Simulation summary

Crystal & Space group & Functional & Magnetic moment [μB per formula unit] \\
\hline
YCuTe2 & P2/m & HSE06+D3 & 0.00 \\